| Compound | Space group | Case | Functional | Remark | Net moment [μB per atom] |
|---|---|---|---|---|---|
| B13N2 | C2/m | - | r2SCAN | - | 0.00 |
| LiPuO2(PO4) | P-1 | - | r2SCAN+U | - | 0.22 |
| Rb2NiCo2S4 | Fmmm | - | r2SCAN | - | 0.00 |
| ScZnIn | P6₃/mmc | - | r2SCAN | - | 0.00 |
| Nb₆CrRu₅ | Cmmm | - | r2SCAN | - | 0.00 |
| HfMn₂ | P6₃/mmc | - | HSE06 | doubtful | 0.86 |
| Rb₄NaCu₃F₁₂ | I4/mmm | - | r2SCAN | - | 0.00 |
| Ca(VO)2(PO4)2 | Fdd2 | - | HSE06 | the magnetic order is undecided | 0.13 |
| GaGeO2 | R-3m | - | r2SCAN | - | 0.00 |
| InGaN2 | Pna21 | - | r2SCAN+rVV10 | - | 0.00 |
| CsC₆ | R3̄m | - | r2SCAN+rVV10 | - | 0.00 |
| EuPtGe | P213 | (001) surface, 9.7 Å film | HISS | - | 2.36 |
| W₅MnIr₆ | Immm | - | r2SCAN | - | 0.00 |
| Hf3BeB5 | P-62m | - | r2SCAN | - | 0.00 |
| MgTiTe | P3 | - | r2SCAN+rVV10 | - | 0.04 |
| LuSbO4 | P21/c | - | HSE06 | - | 0.00 |